DFT results

Compound	Symmetry	Functional	Result
Sn2GeSiO8	P3	DFT-PBEsol	unit-cell volume (12 atoms) 238.0 Å³
trigonal In<sub>2</sub>Mg<sub>2</sub>CaN<sub>4</sub>	P-3m1, no. 164	DFT (r2SCAN)	volume of the unit cell 254.2 Å³; number of atoms in the cell 18; volume per atom 14.12 Å³